Calculations on Sc6GaAl3 (P2_1/m, No. 11) with DFT-r2SCAN yield a conventional cell volume (20 atoms) of 404.8 Å³.
With r²SCAN+rVV10, we obtain for Cs2KCu2Br6 (C2/m, No. 12) a volume of the conventional unit cell of 784.7 Å³ and a number of atoms in the cell of 22.
With PET-OMat-S (machine-learned potential), we obtain for ZnRuP2 (R3m, No. 160) a volume of the conventional unit cell (hexagonal axes) of 229.5 Å³ and a number of formula units Z of 3.
Calculations on Pt5FeZn4 (P4/mmm, No. 123) with DFT-r2SCAN yield a cell volume of 141.7 Å³ and a number of atoms in the cell of 10.